Simulation summary

Ca6HfO8 (#225), F_O center, site 24e at 0.22 0 0 by DFT-HSE06 (remark: further charges may be stable) → (+/0) thermodynamic transition level above the valence band edge 5.77 eV, (+/0) thermodynamic transition level below the conduction band edge 0.08 eV
rock-salt strontium telluride, V_Sr center by r2SCAN+rVV10 with HSE06 band edges → (-/2-) thermodynamic transition level above the valence band edge 0.79 eV, (-/2-) thermodynamic transition level below the conduction band edge 1.66 eV
Ba5Pt2O9 (#150), Cl_O center, site 6g at 0.18 0.49 0.03 by DFT-HSE06 → (+/0) thermodynamic transition level above the valence band edge 1.56 eV, (+/0) thermodynamic transition level below the conduction band edge 2.11 eV, (0/-) thermodynamic transition level above the valence band edge 1.80 eV, (0/-) thermodynamic transition level below the conduction band edge 1.88 eV
Sr3SiO (Pnma), N on Si's site by r2SCAN+rVV10 with HSE06 band edges → (+/0) thermodynamic transition level above the valence band edge 0.37 eV, (+/0) thermodynamic transition level below the conduction band edge 0.33 eV